Computed values

Compound & Space group & Case & Functional & Remark & Result \\
\hline
HgPb$_2$S$_2$Cl$_2$ & C2/m & +3% biaxial strain in the (001) plane, other dimensions held & SevenNet-l3i5 (machine-learned potential) & - & strain-induced change in total energy 6.970 meV per atom; average in-plane stress (tensile positive) 1.074 GPa \\
Sn$_2$Ba$_5$O$_9$ & I4/mmm & - & r2SCAN & - & rigidity modulus 53 GPa; Young's modulus of elasticity 137 GPa \\
Pb5Zr4TiO15 & Cm & - & r2SCAN & signs depend on the cell's orientation & piezoelectric stress coefficient e$_{11}$ 3.04 C/m2; piezoelectric stress coefficient e$_{12}$ 1.57 C/m2; piezoelectric stress coefficient e$_{13}$ -0.83 C/m2; piezoelectric stress coefficient e$_{15}$ 0.49 C/m2; piezoelectric stress coefficient e$_{24}$ -1.44 C/m2; piezoelectric stress coefficient e$_{26}$ 3.91 C/m2 \\
AlAs & - & Fe interstitial migration, neutral charge state, unpaired electrons: 2 & r2SCAN & - & activation energy for 3D migration 0.70 eV \\
Fe$_3$Si$_4$ (20$\bar{1}$) surface & C2/m & top layer Si, then Si and Fe & r2SCAN & - & WF 4.82 eV \\
NiAs-type NiSe & - & at 300 K & r2SCAN & - & lattice contribution to the thermal conductivity along a within one grain of size 100 nm 4.7 W/(m·K); κ$_L$ along b in a single 100 nm grain 4.7 W/(m·K); intragrain lattice thermal conductivity along c for a grain size of 100 nm 4.5 W/(m·K) \\
CaCu2O4 & I41/a & - & r2SCAN & - & mean atoms-in-molecules (AIM) charge on Ca 1.62 e; mean atoms-in-molecules (AIM) charge on Cu 1.27 e; mean atoms-in-molecules (AIM) charge on O -1.04 e \\
AuRuLa$_2$ & Amm2 & - & r2SCAN & - & stiffness coefficient c$_{44}$ 26.1 GPa; stiffness coefficient c$_{55}$ 21.5 GPa; stiffness coefficient c$_{66}$ 25.7 GPa \\
Na2Tl2B10O17 & C2/c & - & r2SCAN & - & vibrational free energy F$_{vib}$ at T = 50 K 114 meV per atom; vibrational free energy F$_{vib}$ at T = 100 K 112 meV per atom; vibrational free energy F$_{vib}$ at T = 200 K 103 meV per atom; vibrational free energy F$_{vib}$ at T = 298 K 89 meV per atom; vibrational free energy F$_{vib}$ at T = 600 K 19 meV per atom; vibrational free energy F$_{vib}$ at T = 1000 K -121 meV per atom \\
pyrite-type PdN$_2$ & Pa$\bar{3}$ & - & r2SCAN with spin–orbit coupling & The undoped crystal's own electrons and holes change the coefficient by 10 μV/K or more up to 10²⁰ per cm³ at 300 K, up to 10²¹ at 600 K and up to 10²¹ at 900 K, and the second set's often at heavier doping and lower temperature too. Those values hang on the gap, and on giving electrons and holes the same relaxation time. r2SCAN usually makes a gap too narrow. HSE06 gives these bands a gap of 0.16 eV & intrinsic S at T = 600 K (DOS scattering model) -40 μV/K; intrinsic S at T = 900 K (DOS scattering model) -32 μV/K \\
Al$_4$CuCo$_3$ & P4/mmm & neutral Cu antisite on the Al site (8-fold site), 32-atom cell, from the pure elements & LDA & doubtful: it includes the strain energy of another functional's geometry & ΔE$_f$ 1.78 eV \\
Ga$_4$PdRuY$_2$ & Amm2 & - & r2SCAN & - & L* 76; colour parameter a* 0.00; CIELAB yellow-blue coordinate b* 3; CIELAB chroma 3 \\